W3Mo3Ge2Si10 (P4mm) was studied in DFT-r2SCAN, where its cell volume equals 261.4 Å³ and its number of atoms in the cell equals 18.
Ti6Al2O (Fm-3m) was studied in DFT-r2SCAN, where its cell volume V (36 atoms) equals 539.6 Å³.
SrNb2Cu2 (I4/mmm) was studied in DFT (LDA), where its cell volume V (10 atoms) equals 187.3 Å³.
Au2CdSnTe4 (I-42m) was studied in HSE12s, where its volume of the conventional unit cell (Z = 2) equals 531.2 Å³ and its volume per atom equals 33.20 Å³.
Within DFT-r2SCAN, Ba3IrO6 (C2/m) (remark: not the ground state) is found to have a unit cell volume (Z = 2) of 336.3 Å³.
MgCuSSe (R3m) was studied in DFT-r2SCAN, where its cell volume V (hexagonal axes) equals 516.0 Å³, its number of atoms in the cell equals 24 and its volume per atom equals 21.50 Å³.
AlB2-type MgB2 (P6/mmm) was studied in DFT-r2SCAN, where its conventional cell volume equals 28.65 Å³ and its number of atoms in the cell equals 3.
Within AM05, InAlS2 (P-1) is found to have a unit cell volume of 196.6 Å³ and a number of atoms in the cell of 8.
Lu2GeBr2 (R-3m) was studied in r²SCAN+rVV10, where its cell volume V (hexagonal axes, 15 atoms) equals 404.2 Å³.
CaMgMo2O8 (P422) was studied in WC, where its unit-cell volume (12 atoms) equals 139.4 Å³.
Within DFT-r2SCAN, WIr2 (Immm) is found to have a unit cell volume (Z = 2) of 88.08 Å³.
ZrHfTi2Si4 (Pmmm) was studied in DFT-PBEsol, where its cell volume V (8 atoms) equals 125.6 Å³.
Ta2MoSi2 (P4/mbm) was studied in r²SCAN+SOC, where its unit cell volume (10 atoms) equals 151.7 Å³ and its volume per atom equals 15.17 Å³.
Within MACE-MPA-0 (machine-learned potential), Cs2Ge2Cl3I3 (P-4m2) is found to have a volume of the conventional unit cell of 375.0 Å³ and a number of formula units Z of 1.
Ta5MoC6 (C2/m) was studied in PET-OMat-S (machine-learned potential), where its cell volume V (Z = 2) equals 266.5 Å³.
Within DFT-r2SCAN, BaRu2O6 (P63/mcm) is found to have a unit cell volume (18 atoms) of 268.0 Å³ and a volume per atom of 14.89 Å³.
MgNiTiO(PO4)2 (Pnma) was studied in r²SCAN+U, where its conventional cell volume (Z = 4) equals 650.7 Å³.
KI (Fm-3m) was studied in r²SCAN-L, where its unit cell volume (Z = 4) equals 348.7 Å³.
Within SevenNet-0 (machine-learned potential), In3Ag5O4 (Pm) is found to have a conventional cell volume (Z = 1) of 216.0 Å³.
Within DFT (LDA), FeS (P-6m2) (remark: not the ground state) is found to have a unit cell volume (2 atoms) of 24.19 Å³.
Rb5RhSeO2 (P4/mmm) was studied in SevenNet-l3i5+D3(BJ) (machine-learned potential), where its unit cell volume (Z = 1) equals 287.1 Å³ and its volume per atom equals 31.90 Å³.
Within DFT-PBEsol, AgBSe2 (C2/m) is found to have a unit-cell volume of 314.3 Å³ and a number of atoms in the cell of 16.
MgNiO2 (C2/m) was studied in DFT-PBE (remark: doubtful), where its conventional cell volume equals 225.4 Å³ and its number of atoms in the cell equals 24.
HfTi3Si4 (Pm) was studied in MACE-MPA-0 (machine-learned potential), where its cell volume equals 123.1 Å³, its number of formula units Z equals 1 and its volume per atom equals 15.39 Å³.